| Compound | Symmetry | Method | Remark | Result |
|---|---|---|---|---|
| B₂NAs | Cm, #8 | GFN1-xTB (tight binding) | - | unit cell volume 227.8 Å³; number of atoms in the cell 24; volume per atom 9.492 Å³ |
| YNa₅O₄ | Immm, #71 | HSE06 | - | unit cell volume (20 atoms) 285.4 Å³ |
| ZnCdO₂ | I4₁/amd, #141 | PBEsol | - | unit cell volume 183.7 Å³; number of formula units Z 4 |
| CuHg₆Zn₈CmSe₈S₈ | Cm, #8 | r2SCAN+rVV10 | - | unit cell volume (64 atoms) 1516 Å³; volume per atom 23.69 Å³ |
| ZnInNS | P3m1 | r2SCAN+rVV10 | - | unit cell volume (Z = 1) 69.04 Å³ |
| CuAu-type BiNa | - | revPBE | - | unit cell volume 60.17 Å³; number of formula units Z 1; volume per atom 30.09 Å³ |
| HgPbSeTe | Pmm2, #25 | WC | - | unit cell volume 148.9 Å³; number of formula units Z 1; volume per atom 37.23 Å³ |
| Ni₆Ti₇ | R-3m, #166 | r²SCAN | - | unit cell volume (hexagonal axes) 526.9 Å³; number of formula units Z 3; volume per atom 13.51 Å³ |
| La2Co2GeSi | P4mm | PBEsol | - | unit cell volume (6 atoms) 116.6 Å³ |
| Zn₂Ge₂Te₅ | P-3m1, #164 | r2SCAN+rVV10 | - | unit cell volume (9 atoms) 257.2 Å³ |
| ZrMn₃S₅ | C2/m, #12 | r2SCAN+rVV10 | - | unit cell volume 1282 Å³; number of atoms in the cell 72 |
| CaGe | Cmcm, #63 | HSE06 | - | unit cell volume (8 atoms) 199.1 Å³; volume per atom 24.88 Å³ |
| SnGe | F-43m | PW91 | - | unit cell volume (8 atoms) 238.3 Å³; volume per atom 29.78 Å³ |
| WSc₃N₄ | P2/c, #13 | PBEsol | - | unit cell volume (Z = 2) 169.8 Å³ |
| Rh₂NpGe₂ | I4/mmm, #139 | LDA | - | unit cell volume 166.3 Å³; number of atoms in the cell 10 |
| Gd3NCl6 | P-1 | PBE+U | - | unit cell volume (20 atoms) 504.4 Å³ |
| MnI₂ | P-3m1, #164 | BEEF-vdW | - | unit cell volume 111.9 Å³; number of formula units Z 1; volume per atom 37.30 Å³ |
| MoAlGe | Cmcm | r²SCAN | - | unit cell volume (12 atoms) 181.1 Å³ |
| NiFe10O16 | C2221 | r2SCAN+U | - | unit cell volume (Z = 4) 1171 Å³ |
| FeV₂ | Fmmm, #69 | r2SCAN+rVV10 | doubtful | unit cell volume (12 atoms) 148.8 Å³ |
| Mg₃Rb₂GeP₄ | C222, #21 | PBEsol | - | unit cell volume 500.5 Å³; number of formula units Z 2 |
| cinnabar HgTe | - | LDA | - | unit cell volume (Z = 3) 171.5 Å³ |
| Al₂CoIr₂ | I4/mmm, #139 | PET-OMat-S (machine-learned potential) | - | unit cell volume (10 atoms) 138.6 Å³ |
| Al₂S₃ | C2/m, #12 | MACE-MPA-0+D3(BJ) (machine-learned potential) | - | unit cell volume 437.0 Å³; number of formula units Z 4 |
| AlIn₂NP₂ | P3m1, #156 | MACE-MPA-0 (machine-learned potential) | - | unit cell volume (Z = 1) 124.7 Å³ |
| LaCoIn5 | P4/mmm | r2SCAN+rVV10 | - | unit cell volume (Z = 1) 161.3 Å³; volume per atom 23.04 Å³ |
| Nb₅O₁₂ | C2, #5 | MACE-MPA-0 (machine-learned potential) | doubtful: it relaxed to a cell whose proportions differ from the given one's by over 8% | unit cell volume 573.3 Å³; number of formula units Z 2 |
| bridgmanite (MgSiO3) | Pnma | r2SCAN0+SOC | - | unit cell volume (20 atoms) 159.0 Å³ |
| InNaH₄ | R-3m, #166 | PBEsol | - | unit cell volume (hexagonal axes, 18 atoms) 201.0 Å³ |
| PtZrSi | P-62m, #189 | SevenNet-l3i5 (machine-learned potential) | - | unit cell volume 149.6 Å³; number of atoms in the cell 9 |
| Na2TlYCl6 | R-3 | r2SCAN+rVV10 | - | unit cell volume (hexagonal axes) 875.1 Å³; number of formula units Z 3; volume per atom 29.17 Å³ |
| NiAgYB₂C | I-4m2, #119 | PBEsol | - | unit cell volume 143.4 Å³; number of formula units Z 2 |